DFT results

compound & space group & case & method & remark & result & lab value \\
\hline
LaTiBN & P4/nmm, No. 129 & - & PBEsol+DMFT & - & electronic specific-heat coefficient γ 14.596 mJ/(mol K²) & - \\
LaMoO$_4$ & C2/c, No. 15 & - & r²SCAN+U & - & vibrational entropy at 50 K 9.0 J/(mol K); vibrational entropy at 100 K 33.6 J/(mol K); vibrational entropy at 200 K 85.8 J/(mol K); vibrational entropy at 298 K 129.0 J/(mol K); vibrational entropy at 600 K 220.2 J/(mol K); vibrational entropy at 1000 K 293.4 J/(mol K) & - \\
Nb$_4$Ni$_2$In$_5$ & P2/m, No. 10 & - & DFT-r2SCAN & - & distance to the convex hull 101 meV/atom; cohesive energy per atom 4.36 eV per atom; D(E$_F$) 0.47 per eV per atom; Sommerfeld constant without mass enhancement 12.2 mJ/(mol K²); crystallographic density D$_x$ 8.78 g/cm3 & - \\
La$_6$Ge$_2$Te$_3$S & C2/m, No. 12 & - & r²SCAN+rVV10 & - & distance to the convex hull 17 meV/atom; cohesive energy per atom 5.40 eV per atom; D(E$_F$) 0.37 per eV per atom; Sommerfeld constant without mass enhancement 10.6 mJ/(mol K²); crystallographic density D$_x$ 6.14 g/cm3; formation energy per atom including spin-orbit coupling -1.729 eV per atom & - \\
NiAl4Si & P4/mmm & - & PBEsol+DMFT & - & electronic specific-heat coefficient γ 4.722 mJ/(mol K²) & - \\
K$_4$NaU$_3$O$_{12}$ & Im$\bar{3}$m, No. 229 & - & DFT-r2SCAN & - & distance to the convex hull 24 meV/atom; cohesive energy per atom 5.56 eV per atom; D(E$_F$) 0.52 per eV per atom; Sommerfeld constant without mass enhancement 24.4 mJ/(mol K²); crystallographic density D$_x$ 5.59 g/cm3; formation energy per atom including spin-orbit coupling -2.863 eV per atom & - \\
C36 NbZn2 & P63/mmc & - & DFT-r2SCAN & - & distance to the convex hull 0.0 meV/atom; cohesive energy per atom 3.36 eV per atom; D(E$_F$) 0.28 per eV per atom; Sommerfeld constant without mass enhancement 1.98 mJ/(mol K²); crystallographic density D$_x$ 8.40 g/cm3 & - \\
CaLa$_2$Co$_4$Ga$_2$ & C2/m, No. 12 & - & DFT-r2SCAN & - & distance to the convex hull 115 meV/atom; cohesive energy per atom 4.05 eV per atom; D(E$_F$) 0.44 per eV per atom; Sommerfeld constant without mass enhancement 9.27 mJ/(mol K²); crystallographic density D$_x$ 6.42 g/cm3 & - \\
TaNiIr$_2$ & P4/mmm, No. 123 & - & DFT-r2SCAN & - & distance to the convex hull 38 meV/atom; cohesive energy per atom 7.30 eV per atom; D(E$_F$) 0.34 per eV per atom; Sommerfeld constant without mass enhancement 3.20 mJ/(mol K²); crystallographic density D$_x$ 18.44 g/cm3; formation energy per atom including spin-orbit coupling -0.589 eV per atom & - \\
Mo$_2$Al$_3$ & P4/m, No. 83 & - & PBEsol+DMFT & - & electronic specific-heat coefficient γ 9.275 mJ/(mol K²) & - \\
Sr2Ca3Mg3 & Immm & - & DFT-r2SCAN & - & distance to the convex hull 85 meV/atom; cohesive energy per atom 1.86 eV per atom; D(E$_F$) 0.73 per eV per atom; Sommerfeld constant without mass enhancement 13.84 mJ/(mol K²); crystallographic density D$_x$ 2.06 g/cm3 & - \\
Ti$_4$MoWNi$_2$ & P4/mmm, No. 123 & - & PBEsol+DMFT & - & electronic specific-heat coefficient γ 21.560 mJ/(mol K²) & - \\
NbW$_3$Mo$_8$ & Cmmm, No. 65 & - & DFT-r2SCAN & - & distance to the convex hull 11 meV/atom; cohesive energy per atom 6.31 eV per atom; D(E$_F$) 0.47 per eV per atom; Sommerfeld constant without mass enhancement 13.2 mJ/(mol K²); crystallographic density D$_x$ 12.31 g/cm3; formation energy per atom including spin-orbit coupling -0.025 eV per atom & - \\
TiTa$_2$C$_3$ & C2/m, No. 12 & - & PBEsol+DMFT & - & electronic specific-heat coefficient γ 4.410 mJ/(mol K²) & - \\
cubic perovskite SrNbO$_3$ & - & - & DFT-r2SCAN & - & distance to the convex hull 4 meV/atom; cohesive energy per atom 6.44 eV per atom; D(E$_F$) 0.24 per eV per atom; Sommerfeld constant without mass enhancement 2.80 mJ/(mol K²); crystallographic density D$_x$ 5.76 g/cm3 & - \\
Mg$_3$Hf$_2$TaN$_6$ & C2/m, No. 12 & - & DFT-r2SCAN & - & distance to the convex hull 50 meV/atom; cohesive energy per atom 6.07 eV per atom; D(E$_F$) 0.15 per eV per atom; Sommerfeld constant without mass enhancement 4.2 mJ/(mol K²); crystallographic density D$_x$ 8.82 g/cm3; formation energy per atom including spin-orbit coupling -1.522 eV per atom & - \\
Pt$_5$Sn & Cmmm, No. 65 & - & DFT-r2SCAN & - & distance to the convex hull 27 meV/atom; cohesive energy per atom 5.51 eV per atom; D(E$_F$) 0.82 per eV per atom; Sommerfeld constant without mass enhancement 11.58 mJ/(mol K²); crystallographic density D$_x$ 18.99 g/cm3; formation energy per atom including spin-orbit coupling -0.208 eV per atom & - \\
Nb$_4$GaAlC$_2$ & P$\bar{6}$m2, No. 187 & - & DFT-r2SCAN & - & distance to the convex hull 4 meV/atom; cohesive energy per atom 6.52 eV per atom; D(E$_F$) 0.42 per eV per atom; Sommerfeld constant without mass enhancement 7.84 mJ/(mol K²); crystallographic density D$_x$ 7.05 g/cm3 & - \\
Co4GeSi3 & R3 & double counting: fixed, bands: r2scan, kelvin: 600 & r²SCAN+DMFT at 600 K with a fixed double counting & - & magnetic-ion contribution to the states at the poorer edge of the DMFT gap (0 if there is no gap or a wide band sets it) 0.00 %; electronic heat capacity coefficient by DMFT 4.0 mJ/(mol K²) & - \\
PdTi & Pm$\bar{3}$m, No. 221 & at 16 GPa & PBEsol+DMFT & - & electronic specific-heat coefficient γ 8.882 mJ/(mol K²) & - \\
InGa2Te4 & I-42m & - & r²SCAN+rVV10 & - & distance to the convex hull 105 meV/atom; cohesive energy per atom 2.98 eV per atom; D(E$_F$) 0.34 per eV per atom; Sommerfeld constant without mass enhancement 5.67 mJ/(mol K²); crystallographic density D$_x$ 5.54 g/cm3; formation energy per atom including spin-orbit coupling -0.296 eV per atom & - \\
gunningite (ZnSO$_4$·H$_2$O) & - & - & DFT-r2SCAN & - & constant-volume heat capacity at 50 K 22.5 J/(mol K); constant-volume heat capacity at 100 K 56.7 J/(mol K); constant-volume heat capacity at 200 K 99.9 J/(mol K); constant-volume heat capacity at 298 K 127.8 J/(mol K); constant-volume heat capacity at 600 K 173.7 J/(mol K); constant-volume heat capacity at 1000 K 196.2 J/(mol K) & heat capacity 35 cal/(mol K) for ZnSO4(H2O) (298 K) \\
Cd$_2$Zn$_2$TeSe$_3$ & C2, No. 5 & - & r²SCAN+rVV10 & - & vibrational entropy at 50 K 56.8 J/(mol K); vibrational entropy at 100 K 135.2 J/(mol K); vibrational entropy at 200 K 250.4 J/(mol K); vibrational entropy at 298 K 325.6 J/(mol K); vibrational entropy at 600 K 462.4 J/(mol K); vibrational entropy at 1000 K 563.2 J/(mol K) & - \\
amorphous Co-Ni-Hf alloy (22 at.% Ni and 19 at.% Hf, balance Co) & - & - & DFT-r2SCAN & a learned potential made the glass; some cells are partly ordered & vibrational entropy at 300 K 3.96 k_B per atom; ZPVE 32.5 meV/atom & - \\